[r2SCAN with HSE06's shift] glassy S-Sb (43 at.% Sb, balance S) (remark: a learned potential made the glass; this method failed a lab check: Tauc gap, between like materials): theoretical Tauc-plot optical bandgap = 1.53 eV
[r2SCAN+U] NiInTeO6 (P42nm): average electron effective mass = 3.10 m_0
[r2SCAN+rVV10] Ba₄BiP₂ (I-42d): magnetic moment on the bismuth atom = 0.14 μB, magnetic moment on the phosphorus atom = 0.10 μB
[r²SCAN] NiCuBi₂ (P-3m1): Ni 3d PDOS per atom integrated over occupied states = 9.0, occupied Ni 3d band center relative to the Fermi level = -1.80 eV, Cu 3d PDOS per atom integrated over occupied states = 9.8, occupied Cu 3d band center relative to the Fermi level = -3.11 eV, Bi 6s PDOS per atom integrated over occupied states = 1.9, occupied Bi 6s band center relative to the Fermi level = -11.10 eV
[TASK] delafossite ScCuO2 (R-3m) (remark: doubtful): direction-averaged hole mass mh (harmonic mean) = 1.052 m_0
[r²SCAN] B3 BeTe, (110) plane strained biaxially by +2.4%: E_strain = 10.75 meV per atom, mean in-plane stress (negative in compression) = 3.075 GPa
[r²SCAN] CaPb₂PtO₆ (Cmmm): nearest-neighbour bond length d(Pt–O) = 1.99 Å, nearest-neighbour bond length d(Pb–O) = 2.17 Å, nearest-neighbour bond length d(Ca–O) = 2.37 Å
[r²SCAN] LiSr₂CoN₂ (P4₂/mnm) (remark: without LO-TO splitting): highest phonon wavenumber at q = 0 (without LO–TO splitting) = 683 cm-1
[TM] MgSrPdAg (R3m): near-Fermi-level density of states (DOS, window half-width ≈ 0.2 eV) = 0.391 states/eV per atom, average vF = 7.586 10⁵ m/s
[r²SCAN] Y2NiPt3In2 (P3m1): K0 = 126 GPa
[r2SCAN+rVV10] NaAgIn₂Se₄ (R-3m): magnetization M = 0.00 μ_B/atom
[r2SCAN+rVV10] MgBe₂Se₃ (Cmc2₁): magnetization M = 0.00 μ_B/atom
[r²SCAN] Mg3In5 (I4/mmm): CIELAB lightness L* = 95, a* value = 0.00, b* = 0.00, C* value in CIELAB color space = 0.00
[HSE] ZrIrSn (P-62c): ΔHf = -0.95 eV per atom
[r2SCAN+U] BaMo₃O₁₀ (100) (P2₁/c): surface energy σ = 0.22 J m⁻²
[r2SCAN with HSE06 band edges] In₂(CN₂)₃ (R-3c), P_N defect (remark: further charges may be stable): (+4/+1) transition level above the valence band = 0.80 eV, (+4/+1) transition level below the conduction band = 2.56 eV, (+1/0) donor level above the valence band = 1.02 eV, (+1/0) donor level below the conduction band = 2.35 eV
[HSE06+D3(BJ)] Ga₃SeS₂ (P-1): volume per atom = 21.8 Å³ per atom
[r2SCAN+U] WPoO₆ (R-3): rigidity modulus = 82 GPa, elastic modulus = 176 GPa
[r2SCAN+U] Cd(VO)₂(PO₄)₂ (Fdd2): effective density of states in the valence band at 300 K = 4.6e+20 per cm³, ΔE to next VB (same spin) = 0.00 eV, separation of the valence-band edges of the two spin channels = 1.36 eV
[OFR2] Nb₅Te₂ (I4/mmm) (remark: doubtful: it includes the strain energy of another functional's geometry): ΔHf = -0.26 eV per atom
[r²SCAN] SrMg₄Au (Pmma): CIELAB lightness L* = 88, a* value = -2, b* = -1, C* value in CIELAB color space = 2
[r²SCAN] Ti₄Al₂CN (P-3m1): main component Vzz of the EFG tensor at N = 0.08 ×10²¹ V/m², (Vxx − Vyy)/Vzz at the N site = 0.00, magnitude of the N quadrupole coupling constant = 0.039 MHz, max. NQR freq. (N) = 0.030 MHz
[GGA-PBEsol] Ta₂Se₃ (P2₁/m), (010) plane strained biaxially by -2%: volume per atom = 18.9 Å³ per atom
[r²SCAN] AlGaAs₂ (001)–ScGe interface: interfacial energy per unit area (γ_int) = -0.34 J m⁻²